r2SCAN meta-GGA run on monoclinic CdHgMg₄S₄Se₂ (Pm) finished: unit-cell volume (12 atoms) = 296.8 Å³, volume per atom = 24.73 Å³